{"formula": "Ti5V2N8", "sg": "C2/m", "xc": "r²SCAN-L", "volume per atom [A^3/atom]": 9.7}
{"formula": "orthorhombic BaSO4", "sg": "Pnma", "case": "conduction electrons", "xc": "r²SCAN+SOC", "thermoelectric power (TEP) at 600 K with doping of 1e+18 per cubic centimetre [μV/K]": -497, "thermoelectric power (TEP) at 600 K with doping of 1e+19 per cubic centimetre [μV/K]": -302, "thermoelectric power (TEP) at 600 K with doping of 1e+20 per cubic centimetre [μV/K]": -132, "thermoelectric power (TEP) at 600 K with doping of 1e+21 per cubic centimetre [μV/K]": -76}